C8H7BaNO5 (P-1) was studied in r²SCAN+rVV10, where its electron effective mass equals 2.70 m_0.
KNiPaS3 (Cmcm) was studied in r²SCAN, where its calculated min. direct gap (incl. SOC) equals 0.60 eV.
Within r²SCAN+rVV10, Cl6InNaZn2 (C2/c) is found to have a distance to the convex hull of 41 meV per atom, an E_coh per atom of 2.95 eV per atom and a ρ of 2.97 g/cm3.
an AlInO4Zn(010) slab (Cmcm) was studied in r²SCAN, where its surface energy equals 1.3 J m⁻².